Formula; Symmetry; System; Functional; Remark; Result
La2Ni2Zn; Immm; (100) surface, 8.6 Å film; DFT-r2SCAN; -; electron work function 2.9 eV
glassy Zr0.55Si0.36Ta0.09O2.045; -; -; r2SCAN+rVV10; "a learned potential made the glass; this method failed its lab check; its conductivities tend to be low"; "diffuson thermal conductivity (Allen-Feldman) at 300 K 0.788 W/mK; thermal diffusivity at 300 K 0.363 mm²/s"